DFT results

Task: estimate the r2SCAN meta-GGA result for Zn₃Ba₂ [R-3m, #166].
Answer: mean Bader effective charge QB of Ba 1.14 e and mean Bader effective charge QB of Zn -0.76 e

Q: What does HSE06 with spin–orbit coupling give for electrons in Rh2TeO6 [P42/mnm]?
A: The maximum power factor divided by relaxation time at 300 K is 16 ×10¹⁰ W/(m K² s), the maximum power factor divided by relaxation time at 600 K is 36 ×10¹⁰ W/(m K² s) and the maximum power factor divided by relaxation time at 900 K is 55 ×10¹⁰ W/(m K² s).